Simulation summary

| Compound | Space group | Theory | Result |
|---|---|---|---|
| Cd3HgTe4 | P-43m | DFT-LDA | unit-cell volume 264.8 Å³; number of formula units Z 1 |
| CsPd15B2S2 | C2 | r²SCAN | unit-cell volume 701.2 Å³; number of formula units Z 2 |
| CaCoN | P4/mmm | r²SCAN | unit-cell volume (3 atoms) 45.06 Å³ |
| ZnCo2S4 | Fd-3m | r²SCAN | unit-cell volume (56 atoms) 879.8 Å³ |
| IrLi$_2$Mg | I4/mmm | r²SCAN | unit-cell volume 116.7 Å³; number of atoms in the cell 8; volume per atom 14.59 Å³ |
| RbHS | P21/m | r²SCAN+D4 | unit-cell volume 156.7 Å³; number of atoms in the cell 6 |
| Sc4Pt3Ge | R-3m | r²SCAN | unit-cell volume (hexagonal axes) 432.0 Å³; number of formula units Z 3 |
| AlN$_2$Sc | P4/nmm | GGA-PBEsol | unit-cell volume 78.96 Å³; number of formula units Z 2 |
| A15 SiW$_3$ | - | GGA-PBEsol | unit-cell volume (Z = 2) 117.6 Å³ |
| Ba$_8$PPt$_3$ | R$\bar{3}$m | r²SCAN+rVV10 | unit-cell volume (hexagonal axes) 1649 Å³; number of atoms in the cell 36 |
| Ba$_2$BrH$_3$ | P$\bar{3}$m1 | SevenNet-0 (machine-learned potential) | unit-cell volume (6 atoms) 134.2 Å³; volume per atom 22.36 Å³ |
| Rh$_2$TeZn | P4/nmm | r²SCAN | unit-cell volume 156.0 Å³; number of formula units Z 2 |
| FeNi$_4$Pd$_4$ | C2/m | PET-OMat-S (machine-learned potential) | unit-cell volume 234.6 Å³; number of atoms in the cell 18; volume per atom 13.03 Å³ |
| A-site-ordered perovskite Cu$_3$ErMn$_4$O$_{12}$ | - | PBE+U | unit-cell volume (Z = 2) 406.0 Å³ |
| MgTe$_3$Zn$_2$ | Cmc2$_1$ | GGA-PBEsol | unit-cell volume (Z = 4) 712.4 Å³; volume per atom 29.68 Å³ |
| Ga$_3$NiSc$_3$Sn$_2$ | P$\bar{6}$2m | r²SCAN | unit-cell volume (9 atoms) 171.9 Å³; volume per atom 19.10 Å³ |
| Ru2Si | C2/m | GGA-PBEsol | unit-cell volume (Z = 4) 154.0 Å³ |
| GdTi4Fe5 | P4/m | r²SCAN | unit-cell volume 150.4 Å³; number of formula units Z 1; volume per atom 15.04 Å³ |
| Cl$_6$CsInMg | P312 | r²SCAN+rVV10 | unit-cell volume (9 atoms) 284.6 Å³ |
| AsBa$_2$NbO$_6$ | P4/mmm | GGA-PBE | unit-cell volume 145.1 Å³; number of atoms in the cell 10 |
| Al$_7$LuMn$_5$ | Imm2 | r²SCAN | unit-cell volume (26 atoms) 399.1 Å³ |
| Ca$_2$EuZn$_2$ | Cmmm | MACE-MPA-0 (machine-learned potential) | unit-cell volume 299.6 Å³; number of atoms in the cell 10; volume per atom 29.96 Å³ |
| Hf2NbN3 | I4/mmm | GGA-PBEsol | unit-cell volume 132.9 Å³; number of atoms in the cell 12; volume per atom 11.08 Å³ |
| HInSnSr | P3m1 | r²SCAN+rVV10 | unit-cell volume 97.20 Å³; number of atoms in the cell 4 |
| AlK$_6$O$_3$ | P$\bar{1}$ | r²SCAN | unit-cell volume (20 atoms) 723.4 Å³ |
| CrIrS | Cmcm | HSE06+D3(BJ) | unit-cell volume (12 atoms) 183.3 Å³; volume per atom 15.27 Å³ |
| GaY$_3$ | Pm$\bar{3}$m | PET-OMat-S (machine-learned potential) | unit-cell volume (4 atoms) 106.9 Å³ |
| CdIn$_2$P$_4$Si | Pmn2$_1$ | HSE | unit-cell volume (Z = 2) 375.0 Å³ |
| zinc-blende AlP | F$\bar{4}$3m | GGA-PBEsol | unit-cell volume 163.6 Å³; number of atoms in the cell 8 |
| BaBi$_2$Li$_4$ | R$\bar{3}$m | r²SCAN+D3(BJ) | unit-cell volume (hexagonal axes) 534.4 Å³; number of atoms in the cell 21 |
| CdI$_2$Se$_3$ | P$\bar{1}$ | r²SCANh | unit-cell volume 439.4 Å³; number of formula units Z 2 |
| AgCoO$_2$ | P6$_3$mc | GGA-PBE | unit-cell volume (Z = 2) 87.97 Å³ |